Computed values

HgSb2 [P-3m1]; r²SCAN with the coupling to phonons; γ (r2SCAN) 3.74 mJ/(mol K²)
Y4As3 [R-3m]; r²SCAN with the coupling to phonons; γ (r2SCAN) 7.44 mJ/(mol K²)
AlPtPr [P-62m]; r²SCAN with the coupling to phonons; γ (r2SCAN) 9.06 mJ/(mol K²)
GaPd2Dy2 [C2/c]; r²SCAN with the coupling to phonons; γ (r2SCAN) 9.26 mJ/(mol K²)
Mo2Sc [P6_3/mmc]; r²SCAN with the coupling to phonons; γ (r2SCAN) 13.20 mJ/(mol K²)
D022 Pt3Ta [I4/mmm]; r²SCAN with the coupling to phonons; γ (r2SCAN) 3.90 mJ/(mol K²)
Zn2Be5Cu2Ni5 [P4/mmm]; r²SCAN with the coupling to phonons; γ (r2SCAN) 10.15 mJ/(mol K²)